DFT results

crystal & symmetry & method & harmonic heat capacity at 298 K by r2SCAN [J/(mol K)] \\
\hline
Y3NiSn3 & C2/m & r²SCAN+rVV10, harmonic, at constant volume & 168.0 \\